DFT results

According to r2SCAN+rVV10 shifted to the HSE06 gap, Y₂GeCl₂ in #166 has a static index of refraction (electronic only) of 3.32, a high-frequency dielectric constant of 11.0, an optical constant n at 589 nm of 2.23, a long-wavelength refractive-index anisotropy of 0.992, an optical birefringence at 589 nm of 1.168 and a direct-transition absorption onset at α = 1 × 10⁴ cm⁻¹ of 1.03 eV.